Calculated properties

1. KInO2 (R-3m): r2SCAN meta-GGA cell volume (hexagonal axes) 173.8 Å³, number of formula units Z 3